Q: What does r2SCAN with HSE06's shift give for amorphous SiO2–B2O3–ZnO (65.4 mol% SiO2, 23.5 mol% B2O3, 11.1 mol% ZnO) (remark: a learned potential made the glass)?
A: The calculated Tauc bandgap Eg is 6.463 eV and the index of refraction at 633 nm is 1.501.

Task: estimate the SCAN result for AuIn4Ni (P4/mmm).
Answer: calculated energy band gap 0.00 eV

Q: What does r²SCAN give for YIrSn (Pnma)?
A: The density of states at the Fermi level with spin-orbit coupling is 0.46 per eV per atom.

Q: What does HSE06 + SOC give for ZnSe/GaAs0.8125P0.1875 on Ge(110) (remark: this method failed a lab check: barrier for electrons)?
A: The conduction band offset (GaAs0.8125P0.1875 relative to ZnSe) is 0.008 eV.

Q: What does r2SCAN+rVV10 give for K3Po2Tl (Ibam)?
A: The energy above the hull (EAH) is 30 meV/atom, the cohesive energy Ec is 2.51 eV/atom, the crystal density is 4.95 g/cc and the SOC-corrected formation energy is -0.777 eV/atom.

Q: What does r²SCAN give for B3FO9Sr5 (Pnma)?
A: The electric field gradient Vzz at F is -0.72 ×10²¹ V/m² and the F quadrupolar asymmetry parameter ηQ is 0.54.

Q: What does r²SCAN give for GdFeO3-type BiO3Rh?
A: The formation energy per atom is -1.08 eV/atom.

Q: What does r²SCAN give for double perovskite LiO6OsPr2 (at a temperature of 600 K)?
A: The κph is 2.0 W m⁻¹ K⁻¹, the lattice thermal conductivity without isotope scattering is 2.0 W m⁻¹ K⁻¹, the lattice contribution to the thermal conductivity with 100 nm grains is 1.7 W m⁻¹ K⁻¹, the lattice thermal diffusivity (D_lat) is 0.64 mm²/s, the CV is 3.16 MJ/(m³ K) and the heat-capacity-weighted relative anharmonic linewidth (% of phonon frequency) is 7.8.

Q: What does HISS give for a slab cut parallel to the (110) plane of F4O2Rb2Te (approximately 10 Å in thickness, {10-10}-oriented in the parent hexagonal frame, potassium in place of the outermost rubidium)?
A: The electron affinity is 2.20 eV.

Task: estimate the PET-OMat-S+D3(BJ) (machine-learned potential) result for BrITeZr (R3m).
Answer: lowest zone-center optical phonon frequency (negative if imaginary) 64.14 cm⁻¹

Task: estimate the r2SCAN+rVV10 with HSE06 band edges result for the Pm-3m ScF3(110)/F-43m AlP(110) heterojunction.
Answer: valence band offset (ScF3 relative to AlP) -5.27 eV and conduction band offset (ScF3 relative to AlP) 1.26 eV

Q: What does r2SCAN+rVV10 give for Rb2In2Te3Se (Fmm2)?
A: The formation energy per atom is -0.94 eV/atom.